When Ti4SiGe3Te4 [I-42m] is calculated with GGA-PBEsol, the formation energy is -0.65 eV/atom. We ran r²SCAN on a random alloy of Hf0.375Zr0.625O2 [Pbca] and found that its formation energy is -3.75 eV/atom. When a random alloy of In0.492Al0.508P [F-43m] is calculated with r2SCAN+rVV10, the formation energy is -0.53 eV/atom. When HoB₂ [P6/mmm, no. 191] is calculated with rev-vdW-DF2, the formation energy is -0.66 eV/atom.